DFT results

With DFT (r2SCAN), we obtain for the MgScRhPd (110) surface (No. 216) (4.5 Å film) an electronic DOS in a window of about ±0.2 eV centered on the Fermi energy of 0.357 states/eV per atom.

Calculations on a (0001) thin film of Ni2Sn3 (about 12 Å thick, with Ge for the outermost Sn) with DFT-PBEsol (remark: doubtful) yield an electronic DOS in a window of about ±0.2 eV centered on the Fermi energy of 0.500 states/eV per atom.

With DFT-PBEsol, we obtain for Ru2NiAl3 (P4/mmm) (on the lattice of Ru2RhAl3) an electronic DOS in a window of about ±0.2 eV centered on the Fermi energy of 0.574 states/eV per atom.

With DFT (r2SCAN), we obtain for NbAg2 (No. 191) (+2.25% shear strain between [0001] and [1-100]) an electronic DOS in a window of about ±0.2 eV centered on the Fermi energy of 0.287 states/eV per atom, a Fermi velocity averaged over the Fermi surface of 5.169 10⁵ m/s, an E(ε) − E(0) of 1.020 meV atom⁻¹ and a shear stress of 0.855 GPa.

Calculations on Hf4Nb4AlIn (No. 65) with mBEEF yield an electronic DOS in a window of about ±0.2 eV centered on the Fermi energy of 0.910 states/eV per atom.

Calculations on La2Ag2O5 (C2/m) with DFT-PBEsol yield an electronic DOS in a window of about ±0.2 eV centered on the Fermi energy of 0.281 states/eV per atom, an isotropic shear modulus μ (Hill approximation) of 40.69 GPa, a Hill Young's modulus EH of 108.7 GPa, a VRH Poisson's ratio of 0.336, a speed of sound (longitudinal, polycrystalline) of 4.810 km s⁻¹ and a polycrystalline shear wave velocity of 2.389 km s⁻¹.

With r²SCAN+SOC, we obtain for Y2CoPt (P4/mmm) (on the lattice of Y2CoNi) an electronic DOS in a window of about ±0.2 eV centered on the Fermi energy of 0.407 states/eV per atom, a largest local spin magnetic moment μ_spin of 1.437 μ_B and a maximum absolute local orbital moment of 0.053 μ_B.

Calculations on Sr (Im-3m) with DFT (r2SCAN) yield an electronic DOS in a window of about ±0.2 eV centered on the Fermi energy of 1.563 states/eV per atom and a Fermi velocity averaged over the Fermi surface of 2.863 10⁵ m/s.

Calculations on the HfTiSi (010) surface (No. 62) (7.3 Å film) with optB88-vdW yield an electronic DOS in a window of about ±0.2 eV centered on the Fermi energy of 1.085 states/eV per atom.

With r²SCAN+SOC, we obtain for the (100) surface of MgLaGa2Al (I-4m2) (4.3 Å film) an electronic DOS in a window of about ±0.2 eV centered on the Fermi energy of 0.598 states/eV per atom.

With rev-vdW-DF2, we obtain for 2H-niobium(IV) sulfide (+0.75% uniaxial strain along [1-100]) an electronic DOS in a window of about ±0.2 eV centered on the Fermi energy of 0.910 states/eV per atom, an E(ε) − E(0) of 0.487 meV atom⁻¹ and a uniaxial stress (tension positive) of 1.191 GPa.

With BLYP, we obtain for the MgLaCu2Ga2 (11-20) surface (No. 164) (8.5 Å film) an electronic DOS in a window of about ±0.2 eV centered on the Fermi energy of 0.770 states/eV per atom.

Calculations on CaAg5Mg (No. 119) with LAK yield an electronic DOS in a window of about ±0.2 eV centered on the Fermi energy of 0.379 states/eV per atom.

Calculations on a (100) film of Pd4Au4Ag (about 8 Å thick (on the ordered crystal's own axes)) with DFT-PBEsol yield an electronic DOS in a window of about ±0.2 eV centered on the Fermi energy of 0.924 states/eV per atom.

Calculations on the Ni2AuInSb (11-20) surface (No. 156) (8.5 Å film) with hybrid DFT (HSE06) yield an electronic DOS in a window of about ±0.2 eV centered on the Fermi energy of 0.362 states/eV per atom.

Calculations on P2Se (No. 164) with rev-vdW-DF2 yield an electronic DOS in a window of about ±0.2 eV centered on the Fermi energy of 0.083 states/eV per atom.

Calculations on Co3Ga2Zn2 (R-3m) with DFT-PBEsol (remark: doubtful: the average over energy may be far from the value at the Fermi level itself, and can even change the other way) yield an electronic DOS in a window of about ±0.2 eV centered on the Fermi energy of 0.798 states/eV per atom.

With DFT (r2SCAN), we obtain for NpPt (No. 63) (+2% biaxial strain in the (001) plane) an electronic DOS in a window of about ±0.2 eV centered on the Fermi energy of 0.899 states/eV per atom, a Fermi velocity averaged over the Fermi surface of 3.816 10⁵ m/s, a spin polarization near EF of 36.57 %, a largest local spin magnetic moment μ_spin of 3.682 μ_B, an E(ε) − E(0) of 4.729 meV atom⁻¹ and an average in-plane normal stress (+ tensile, − compressive) of 1.632 GPa.

With DFT-PBEsol, we obtain for the Fe4Pt5Ni (101) surface (No. 123) (10.6 Å film) an electronic DOS in a window of about ±0.2 eV centered on the Fermi energy of 0.954 states/eV per atom, a spin polarization near EF of -45.67 % and a largest local spin magnetic moment μ_spin of 3.078 μ_B.

Calculations on the Pt7Ag6 (10-11) surface (No. 166) (13.5 Å film) with mBEEF yield an electronic DOS in a window of about ±0.2 eV centered on the Fermi energy of 0.541 states/eV per atom.

With OFR2, we obtain for BaCuSn (No. 187) (on the lattice of BaAuSn) an electronic DOS in a window of about ±0.2 eV centered on the Fermi energy of 0.707 states/eV per atom and a Fermi velocity averaged over the Fermi surface of 3.945 10⁵ m/s.

Calculations on Au2In2BiSb (No. 115) (+3% biaxial strain in the (001) plane) with DFT-PBEsol yield an electronic DOS in a window of about ±0.2 eV centered on the Fermi energy of 0.362 states/eV per atom and an average in-plane normal stress (+ tensile, − compressive) of 2.895 GPa.

With revTPSS, we obtain for BaRuZnGe2 (No. 119) an electronic DOS in a window of about ±0.2 eV centered on the Fermi energy of 0.595 states/eV per atom.

Calculations on U3Si2Ge2 (I4/mmm) with PBEsol+SOC yield an electronic DOS in a window of about ±0.2 eV centered on the Fermi energy of 1.842 states/eV per atom.